DFT-LDA run on AlNi3 [Cmmm] finished: unit cell volume (8 atoms) = 84.87 Å³
PET-OMat-S (machine-learned potential) run on rocksalt SSr [Fm-3m] finished: unit cell volume = 222.8 Å³, number of formula units Z = 4
r2SCAN meta-GGA run on Mn3Pd5Sn2 [R-3m] finished: unit cell volume (hexagonal axes, 30 atoms) = 482.1 Å³
r2SCAN+rVV10 run on Br5Cs2Ge2I [Pm] finished: unit cell volume (10 atoms) = 362.0 Å³
r2SCAN+rVV10 run on Rb6Te7Zn2 [Cmmm] finished: unit cell volume (Z = 2) = 1209 Å³
r2SCAN+SOC run on LaSSeTl [R3m] finished: unit cell volume (hexagonal axes, 12 atoms) = 370.2 Å³, volume per atom = 30.85 Å³
PET-OMat-S (machine-learned potential) run on MgZnS2 [P3m1] finished: unit cell volume (4 atoms) = 86.69 Å³
r2SCAN meta-GGA run on Hf5N3Sn2 [R-3m] finished: unit cell volume (hexagonal axes, 30 atoms) = 465.9 Å³
PET-OMat-S (machine-learned potential) run on Ag3Sb [Pmmn] finished: unit cell volume = 158.5 Å³, number of atoms in the cell = 8, volume per atom = 19.81 Å³
PBEsol+U run on ZnPb2HgS4 [P-42m] finished: unit cell volume = 219.7 Å³, number of formula units Z = 1
DFT (PBE) run on Sc2Ba2CuO6 [I4/mmm] finished: unit cell volume (22 atoms) = 332.8 Å³
PET-MAD-S 1.6 (machine-learned potential) run on Ti2HfCN2 [Imm2] finished: unit cell volume (12 atoms) = 126.6 Å³, volume per atom = 10.55 Å³
r2SCAN+D3(BJ) run on S3SeTa8 [I4mm] finished: unit cell volume = 416.1 Å³, number of formula units Z = 2, volume per atom = 17.34 Å³
PBE+D3(BJ) run on BrClHf2N2 [R3m] finished: unit cell volume (hexagonal axes) = 315.4 Å³, number of formula units Z = 3
r2SCAN meta-GGA run on Bi4Ge5O18Rh [Pm] finished: unit cell volume (28 atoms) = 417.2 Å³, volume per atom = 14.90 Å³
DFT (PBEsol) run on CoZn [Pnma] finished: unit cell volume (Z = 4) = 92.56 Å³, volume per atom = 11.57 Å³
DFT-LDA run on CuK4O2STl [P4/mmm] finished: unit cell volume (9 atoms) = 225.2 Å³
r2SCAN meta-GGA run on CuLiMnSe2 [Fdd2] finished: unit cell volume = 815.6 Å³, number of atoms in the cell = 40, volume per atom = 20.39 Å³
PET-MAD-S 1.6 (machine-learned potential) run on Ag2BaCaSi2 [Pmm2] finished: unit cell volume = 152.6 Å³, number of formula units Z = 1
PET-OMat-S (machine-learned potential) run on I6In2NaY [R3] finished: unit cell volume (hexagonal axes) = 1340 Å³, number of formula units Z = 3
PET-MAD-S 1.6 (machine-learned potential) run on Ca3Mg4 [I4/mmm] finished: unit cell volume = 428.6 Å³, number of formula units Z = 2
DFT (PBEsol) run on O6Pb2TiZr [Pmm2] finished: unit cell volume = 135.8 Å³, number of atoms in the cell = 10
r2SCAN meta-GGA run on Br4Na2Zn [Cmmm] finished: unit cell volume (Z = 2) = 390.2 Å³
vdW-DF-cx run on Bi3Hg [I4/mmm] finished: unit cell volume (8 atoms) = 231.0 Å³
PET-OMAD-S (machine-learned potential) run on InBP2 [R3m] finished: unit cell volume (hexagonal axes, 12 atoms) = 212.8 Å³
GFN1-xTB (tight binding) run on Se2Ti [P4_2/mnm] (remark: doubtful: it relaxed to a cell whose proportions differ from the given one's by over 8%) finished: unit cell volume = 126.5 Å³, number of formula units Z = 2
DFT (PBEsol) run on Ag2F3 [P4/mmm] finished: unit cell volume = 86.98 Å³, number of formula units Z = 1
DFT (PBEsol) run on Co3Ga [Fm-3m] finished: unit cell volume = 176.3 Å³, number of formula units Z = 4, volume per atom = 11.02 Å³
DFT (PBE) run on La2Os [Pnnm] finished: unit cell volume (Z = 2) = 197.8 Å³, volume per atom = 32.97 Å³
r2SCAN meta-GGA run on orthorhombic PtSi [Pnma] finished: unit cell volume = 120.8 Å³, number of atoms in the cell = 8
r2SCAN+rVV10 run on Pt2Zn3Sn2 [P63/mmc] finished: unit cell volume = 250.9 Å³, number of formula units Z = 2
SCAN run on Cu2GaMg [P4/mmm] (remark: doubtful: it relaxed to a cell whose proportions differ from the given one's by over 8%) finished: unit cell volume = 54.47 Å³, number of atoms in the cell = 4, volume per atom = 13.62 Å³